Computed values

With RPA+ on HSE06's orbitals, we obtain for a pair of cation and anion vacancies (Schottky defect) in rock-salt FK a ΔE$_{f}$ in the infinite-separation limit with full formal charges of 2.60 eV.
With DFT-r2SCAN, we obtain for F on O's site in amorphous SiO2 (mean over sites, Fermi level at the valence band's top, against F2 molecules and O2 molecules) (remark: the same calculation in HSE06 failed its lab check; a learned potential made the glass) a defect formation energy (q = +1) of -1.48 eV, a defect formation energy (q = 0) of 2.32 eV and a defect formation energy (q = -1) of 6.58 eV.
With RPA+ on r2SCAN's orbitals, we obtain for a pair of cation and anion vacancies (Schottky defect) in rock-salt FLi a ΔE$_{f}$ in the infinite-separation limit with full formal charges of 2.33 eV.
Calculations on Br incorporated on the O site in amorphous Ti$_{0.3333}$O$_{0.6667}$ (average over defect sites, Fermi energy at E$_{v}$, elemental references crystalline Br$_{2}$ and isolated O$_{2}$ molecules) with DFT-r2SCAN (remark: the same calculation in HSE06 failed its lab check; a learned potential made the glass) yield a defect formation energy (q = +1) of 1.52 eV, a defect formation energy (q = 0) of 4.30 eV and a defect formation energy (q = -1) of 7.10 eV.
With DFT-r2SCAN, we obtain for Nb incorporated on the Zr site in amorphous Zr$_{0.3333}$O$_{0.6667}$ (site average, Fermi energy at the valence band edge, referenced to body-centred cubic Nb and hexagonal ω-Zr) (remark: the same calculation in HSE06 failed its lab check; a learned potential made the glass) a defect formation energy (q = +1) of 0.02 eV, a defect formation energy (q = 0) of 3.08 eV and a defect formation energy (q = -1) of 6.72 eV.
With DFT-r2SCAN, we obtain for B at an interstitial site in amorphous In$_{0.1429}$Ga$_{0.1429}$Zn$_{0.1429}$O$_{0.5714}$ (average over sites, Fermi level at the valence band maximum, chemical potential of B set to α-rhombohedral boron) (remark: the same calculation in HSE06 failed its lab check; a learned potential made the glass) a defect formation energy (q = +3) of -6.48 eV.
With DFT-HSE06, we obtain for Cl incorporated on the O site in amorphous In$_{0.4}$O$_{0.6}$ (site-averaged, E$_{F}$ at the VBM, chemical potentials referenced to molecular Cl$_{2}$ and O$_{2}$) (remark: this method failed its lab check; a learned potential made the glass) a defect formation energy (q = +1) of -0.41 eV.
With DFT-r2SCAN, we obtain for interstitial Cl in amorphous Sc2O3 (mean over sites, Fermi level at the valence band's top, against Cl2 molecules) (remark: the same calculation in HSE06 failed its lab check; a learned potential made the glass) a defect formation energy (q = +1) of 0.28 eV, a defect formation energy (q = 0) of 1.48 eV and a defect formation energy (q = -1) of 1.99 eV.
Calculations on Al at an interstitial site in amorphous Hf$_{0.1667}$Si$_{0.1667}$O$_{0.6667}$ (site-averaged, E$_{F}$ at VBM, μ_Al from fcc Al) with DFT-r2SCAN (remark: the same calculation in HSE06 failed its lab check; a learned potential made the glass) yield a defect formation energy (q = +3) of -7.92 eV, a defect formation energy (q = +2) of -4.85 eV and a defect formation energy (q = +1) of -2.08 eV.